First-principles data

Au3Cr (Pm-3m) | rVV10 | total spin moment: 4.50 μB per formula unit
In3Ti5 (P4/mmm) | DFT (r2SCAN) (remark: the magnetic order is undecided) | total magnetic moment: 0.00 μB per formula unit